{"formula": "Mg2Ag5Al5", "sg": "#47", "xc": "DFT (r2SCAN)", "ratio of absorption cross-section to particle volume for a small sphere suspended in water at wavelengths of 400 to 700 nm [μm²/μm³]": 11, "ratio of absorption cross-section to particle volume for a small sphere suspended in water at wavelengths of 700 to 1350 nm [μm²/μm³]": 4.0}
{"formula": "Pt4Cu", "sg": "#139", "xc": "optB88-vdW", "average volume per atom [Å^3/atom]": 15}
{"formula": "ScCrSbO6", "sg": "#9", "xc": "r2SCAN+U", "phonon mean free path at 50% cumulative lattice thermal conductivity at 300 K (BTE, r2SCAN+U) [nm]": 51.4, "four-phonon scattering fraction for heat-carrying modes at 300 K from the Boltzmann transport equation with r2SCAN+U [%]": 2.8}
{"formula": "MgHgIrCu3", "sg": "#160", "xc": "DFT (PBEsol)", "DOS near EF (about ±0.4 eV) [states/eV per atom]": 0.442, "maximum zone-centre vibrational frequency of the computational cell [cm^-1]": 318.9, "excess enthalpy over a mechanical mixture of R-3m Mg2IrCu3 and R-3m Hg2IrCu3 [meV atom⁻¹]": -41.15}
{"formula": "Pd3CuAu4", "sg": "#12", "xc": "DFT (r2SCAN)", "lightness in the CIE L*a*b* color space": 80, "CIELAB red-green coordinate a*": 2, "b* coordinate in CIELAB colour space": 4, "C* (CIELAB color)": 5}
{"formula": "SrHfO3", "sg": "Pnma", "case": "Nb on Hf's site", "xc": "hybrid DFT (HSE06)", "zero-phonon line (ZPL) for hole capture at q = 0 [eV]": 4.18, "relaxation energy E_rel (hole capture, initial charge 0) [eV]": 1.03, "mean phonon energy Eph for capture of a hole by the 0 charge state [meV]": 84, "lower limit on the Huang–Rhys factor for hole capture by a center of charge 0": 12.3, "classical nonradiative hole-trapping barrier (defect charge 0 before capture) [eV]": 2.39, "Eem (radiative h⁺ capture, initial charge 0) [eV]": 3.15}
{"formula": "strontium monofluoride", "sg": "#70", "xc": "DFT (r2SCAN)", "average Bader charge of Sr [e]": 1.20, "average Bader charge of F [e]": -0.93}
{"formula": "CuH4P2O6", "sg": "#14", "xc": "DFT (r2SCAN)", "hole mass along the b-axis [m_e]": 2.4, "hole mass parallel to the c-axis [m_e]": 8.3}
{"formula": "NbPdPt", "sg": "#107", "xc": "DFT (PBEsol)", "enthalpy of formation [eV per atom]": -0.6}
{"formula": "TaCo2B2", "sg": "#139", "case": "(110) in-plane biaxial strain of -1.5%", "xc": "DFT (r2SCAN)", "unit-cell parameter a [Å]": 3.342, "unit-cell parameter c [Å]": 8.295, "density [g/cm³]": 11.49, "avg. NN distance rNN [Å]": 2.040, "shortest Ta nearest-neighbour distance [Å]": 2.504, "longest Ta bond length in the first coordination shell [Å]": 2.663}
{"formula": "SrCaInN", "sg": "Cmcm", "xc": "DFT (r2SCAN)", "density [g/cm³]": 4.365, "avg. NN distance rNN [Å]": 2.566, "unit-cell parameter a [Å]": 3.650, "unit cell dimension b [Å]": 21.53, "unit-cell parameter c [Å]": 4.968, "avg. NN distance at the In site (2 neighbors) [Å]": 2.901}
{"formula": "GaBAs2", "sg": "#115", "xc": "RPA@r2SCAN", "enthalpy of formation [eV per atom]": -0.1}
{"formula": "CaLaFeTaO6", "sg": "#7", "xc": "r2SCAN+U and HSE06", "static relative permittivity": 25}
{"formula": "Ru6Al5Si", "sg": "Cmmm", "xc": "DFT (PBEsol)", "average volume per atom [Å^3/atom]": 13}
{"formula": "Ag2BeSnS4", "sg": "#82", "xc": "DFT (r2SCAN)", "root mean square atomic displacement (Ag, ∥ c, 298 K) [Å]": 0.175, "square root of the mean-square displacement (MSD) of Ag along an axis normal to c at 298 K [Å]": 0.160, "root mean square atomic displacement (Be, ∥ c, 298 K) [Å]": 0.114, "square root of the mean-square displacement (MSD) of Be along an axis normal to c at 298 K [Å]": 0.112, "root mean square atomic displacement (Sn, ∥ c, 298 K) [Å]": 0.102, "square root of the mean-square displacement (MSD) of Sn along an axis normal to c at 298 K [Å]": 0.101}
{"formula": "RaLa2CoS5", "sg": "#140", "xc": "DFT (r2SCAN)", "splitting between the top valence band and the next same-spin band [eV]": 0.09}
{"formula": "PtV2Te6", "sg": "#12", "xc": "r2SCAN+rVV10", "nearest-neighbour V–Te distance [Å]": 2.65, "nearest-neighbour Pt–Te distance [Å]": 2.68}
{"formula": "Y2Ti2O7(100) with a TiTc(100) overlayer", "xc": "r2SCAN+rVV10", "remark": "this method failed a lab check: work of separation", "work per unit area to separate the interface into two free surfaces [J/m2]": 1.97}
{"formula": "MgCd3SeTe3", "sg": "P3m1", "xc": "PET-MAD-S 1.6 (machine-learned potential)", "enthalpy of formation [eV per atom]": -0.7}
{"formula": "NaErO2", "sg": "C2/c", "case": "N on O's site, site 8f at 0.23 0.31 0.71", "xc": "r2SCAN with HSE06 band edges", "remark": "4f levels left out", "charge-state transition level (+1/0) referenced to the VBM [eV]": 1.30, "donor ionization energy (+1/0) [eV]": 4.57}
{"formula": "YRuB2", "sg": "#62", "case": "pair: Ru Y", "xc": "a learned potential", "lowest two-atom swap energy from a machine-learned potential (MLIP-relaxed cells, no DFT relaxation) [eV]": 3.58, "E(lowest other ordering) − E(crystal) from an ML potential (ML-relaxed cells without DFT relaxation, smallest cells only unless clearly negative in another) [meV atom⁻¹]": 206}
{"formula": "Ca2Rh2Sn", "sg": "#71", "xc": "DFT (r2SCAN)", "elastic tensor component C11 [GPa]": 154, "elastic tensor component C12 [GPa]": 82.9, "elastic tensor component C13 [GPa]": 60.6, "elastic tensor component C22 [GPa]": 156, "elastic tensor component C23 [GPa]": 39.1, "elastic tensor component C33 [GPa]": 91.9}
{"formula": "crystalline MoRu on amorphous ZrO2 with 4.5 O/nm² between them", "xc": "DFT (r2SCAN)", "remark": "a learned potential made the glass", "vacuum work function of the separated metal slab [eV]": 5.338, "unrelaxed work of adhesion [J/m2]": 2.909}
{"formula": "TlZn(SO4)Cl", "sg": "#14", "xc": "DFT (r2SCAN)", "E_hull [meV atom⁻¹]": 0.0, "crystal binding energy relative to isolated atoms [eV per atom]": 3.89, "density [g/cm³]": 4.75, "formation enthalpy with spin-orbit coupling [eV per atom]": -1.465}
{"formula": "TlGa2I3", "sg": "#11", "xc": "HSE06, on the structure from r2SCAN+rVV10", "optical dielectric constant ε∞ calculated with HSE06": 7.44}
{"formula": "TaWTi2C4", "sg": "#156", "xc": "AM05", "remark": "doubtful: it includes the strain energy of another functional's geometry", "enthalpy of formation [eV per atom]": -0.2}
{"formula": "MnFe2B", "sg": "Pnma", "case": "(201) surface", "xc": "DFT (PBEsol)", "surface energy [J/m2]": 3.3}
{"formula": "Zr3GeO8", "sg": "I-42m", "xc": "DFT (r2SCAN)", "∂Pa/∂T at constant strain at 300 K [MPa/K]": 4.0, "compressive thermal stress along b per unit temperature rise in a fixed cell at 300 K [MPa/K]": 4.0, "compressive thermal stress along c per unit temperature rise in a fixed cell at 300 K [MPa/K]": 4.1}
{"formula": "Y4CoCu3", "sg": "Pmm2", "xc": "DFT (r2SCAN)", "mean energy for a set of vacant lattice sites [eV]": 1.37}
{"formula": "ZrNi2Zn", "sg": "#194", "xc": "DFT (r2SCAN)", "ε″ (interband, 3 eV)": 13, "ε″ (interband, 5 eV)": 8.8}
{"formula": "Ta2N", "sg": "P-31m", "xc": "DFT (r2SCAN)", "average volume per atom [Å^3/atom]": 13}
{"formula": "SmSI", "sg": "#166", "xc": "r2SCAN+rVV10", "enthalpy of formation [eV per atom]": -2.1}